When 1T-VSeS is calculated with r2SCAN+rVV10, the unit cell volume (3 atoms) is 57.24 Å³.

We ran r2SCAN meta-GGA on ThCoSi (P63/mmc, hexagonal) and found that its unit cell volume is 115.6 Å³ and its number of atoms in the cell is 6.